Computed values

Crystal & Space group & System & Theory & Remark & Formation energy with Fermi level in mid gap [eV] \\
\hline
I-WCu2S4 & I-42m & P replacing S (P_S), defect formation energy minimized over growth conditions & r2SCAN+rVV10 with HSE06 band edges & - & 2.24 \\
cristobalite-type BPO4 & I-4 & Si replacing B (Si_B), defect formation energy minimized over growth conditions & r2SCAN with HSE06 band edges & - & 1.11 \\
Ti5BaO11 & P2_1/c & Ti self-interstitial (Ti_i), defect formation energy minimized over growth conditions & r2SCAN with HSE06 band edges & further charges may be stable & -5.20 \\
Cs2GeCl6 & Fm-3m & Cs self-interstitial (Cs_i), defect formation energy minimized over growth conditions & r2SCAN+rVV10 with HSE06 band edges & further charges may be stable & 0.99 \\
ordered Mg0.8Hg0.2S & R3m & Mg vacancy (V_Mg), Wyckoff 3a (0, 0, 0), at the chemical potential limit that most favors the defect & r2SCAN with HSE06 band edges & - & 1.73 \\
wurtz-kesterite ZnCu2SiS4 & - & Co replacing Zn (Co_Zn), defect formation energy minimized over growth conditions & r2SCAN with HSE06 band edges & Its formation energy is below zero at every Fermi level, so either the crystal takes up this defect in bulk, or a competing phase that would limit it isn't listed & -0.13 \\
orthorhombic SnSrO3 & Pnma & O vacancy (V_O), 4c site (0.49, 0.25, 0.57), most favorable growth conditions for this defect & r2SCAN with HSE06 band edges & further charges may be stable & -0.17 \\
BeCu2SiS4 & I-42m & F replacing S (F_S), defect formation energy minimized over growth conditions & r2SCAN with HSE06 band edges & - & 1.75 \\
KSb & P2_1/c & As replacing Sb (As_Sb), 4e site at (0.32, 0.6, 0.29), most favorable growth conditions for the defect & r2SCAN+rVV10 with HSE06 band edges & - & 0.02 \\
Tl2Rb3I5 & C2/m & Ba replacing Rb (Ba_Rb), Wyckoff position 4i (0.2, 0, 0.8), at the chemical potential limit that most favours the defect & r2SCAN+rVV10 with HSE06 band edges & further charges may be stable & 0.19 \\
Al3LiCs2F12 & R-3m & F vacancy (V_F), 18h site at (0.14, 0.86, 0.93), under the most favorable growth conditions for the defect & r2SCAN with HSE06 band edges & - & -0.88 \\
YSbS3 & P2_1/m & Sb vacancy (V_Sb), defect formation energy minimized over growth conditions & r2SCAN+rVV10 with HSE06 band edges & - & 0.97 \\
Be2PN3 & Cmc2_1 & Li interstitial (Li_i), defect formation energy minimized over growth conditions & r2SCAN with HSE06 band edges & further charges may be stable & 2.49 \\
Nb2PS10 & P2_12_12 & S vacancy (V_S), 4c site (0.17, 0.11, 0.6), most favorable growth conditions for this defect & r2SCAN+rVV10 with HSE06 band edges & From another starting structure this defect rearranged the whole cell, so a lower form exists, its energies are upper limits, and its levels may be wrong & 0.81 \\
Y4Al2O9 & P21/c & Al on Y's site, site 4e at 0.02 0.1 0.31, in the growth that favours it most & r2SCAN with HSE06 band edges & further charges may be stable & 1.98 \\
LaAs2P3 & P21/m & P vacancy, site 2e at 0.28 0.25 0.93, in the growth that favours it most & r2SCAN with HSE06 band edges & - & 0.71 \\
Cu2SrO2 & I4_1/amd & H interstitial (H_i), defect formation energy minimized over growth conditions & r2SCAN with HSE06 band edges & - & 2.05 \\
ordered Ga0.25Al0.75P & P-43m & C replacing P (C_P), defect formation energy minimized over growth conditions & r2SCAN with HSE06 band edges & - & 1.22 \\
TiS2 & R-3m & Ti vacancy, in the growth that favours it most & r2SCAN+rVV10 with HSE06 band edges & further charges may be stable & 2.40 \\
CuLiCO3 & P2_1/c & Zn replacing Li (Zn_Li), defect formation energy minimized over growth conditions & r2SCAN with HSE06 band edges & - & 2.21 \\
Cu2CdGeTe2Se2 & C2 & F on Te's site, in the growth that favours it most & r2SCAN+rVV10 with HSE06 band edges & further charges may be stable & 1.58 \\
CdAs2 & I4_122 & Ge replacing As (Ge_As), defect formation energy minimized over growth conditions & r2SCAN+rVV10 with HSE06 band edges & - & 1.02 \\
InBiSe3 & R3m & Fe replacing In (Fe_In), defect formation energy minimized over growth conditions & r2SCAN+rVV10 with HSE06 band edges & - & 0.67 \\
C8H4F3N & P2_1/c & S replacing F (S_F), position 4e, fractional coordinates 0.2, 0.61, 0.25, with the crystal's decomposition phases as atomic reservoirs & r2SCAN+rVV10 with HSE06 band edges & - & 1.77 \\
fluoborite (Mg3BO3F3) & - & H interstitial (H_i), defect formation energy minimized over growth conditions & r2SCAN with HSE06 band edges & - & 2.18 \\
zircon-type HoAsO4 & - & O vacancy (V_O), defect formation energy minimized over growth conditions & r2SCAN with HSE06 band edges & further charges may be stable & 0.58 \\
Hf2ON2 & P1 & Tb replacing Hf (Tb_Hf), Wyckoff 1a (0.53, 0.76, 0.72), at the chemical potential limit that most favors the defect & r2SCAN with HSE06 band edges & further charges may be stable & 1.56 \\
Al2Se3 & Cc & F replacing Se (F_Se), Wyckoff 4a (0.2, 0.09, 0.63), at the chemical potential limit that most favors the defect & r2SCAN with HSE06 band edges & - & 1.14 \\
PtDySb & F-43m & N replacing Sb (N_Sb), defect formation energy minimized over growth conditions & r2SCAN with HSE06 band edges & - & 4.21 \\
bridgmanite (MgSiO3) & - & Li replacing Mg (Li_Mg), defect formation energy minimized over growth conditions & r2SCAN with HSE06 band edges & further charges may be stable & -1.14 \\
monoclinic ZrO2 & P21/c & interstitial Li, in the growth that favours it most & r2SCAN with HSE06 band edges & - & -0.69 \\
Sr3P4 & Fdd2 & Si replacing P (Si_P), 16b position, fractional coordinates 0.08, 0.5, 1.0, optimal growth conditions for forming the defect & r2SCAN+rVV10 with HSE06 band edges & - & 1.63 \\